First-principles data

C10H2F4O2S (P-1) was studied in r²SCAN+rVV10 shifted to the HSE06 gap, where its real part of the refractive index at 589 nm with the electric field 34° off the b axis equals 1.49, its refractive index at 589 nm in a direction 35° from the a axis equals 1.91 and its RI at 589 nm (42° from the c axis) equals 2.09.
Within r²SCAN shifted to the HSE06 gap, Li2CaCeF8 (I-4, no. 82) is found to have an ordinary refractive index at 589 nm of 1.58 and an index of refraction along c at a wavelength of 589 nm of 1.61.
ZnNi2IrO6 (R3, no. 146) was studied in r²SCAN+U shifted to the HSE06 gap, where its ordinary refractive index at 589 nm equals 2.64 and its index of refraction along c at a wavelength of 589 nm equals 2.38.
KAuZrS3 (P21/m, no. 11) was studied in r²SCAN shifted to the HSE06 gap, where its n (E ∥ b, λ = 589 nm) equals 2.67, its refractive index at 589 nm in a direction 36° from the a axis equals 2.82 and its RI at 589 nm (17° from the c axis) equals 2.91.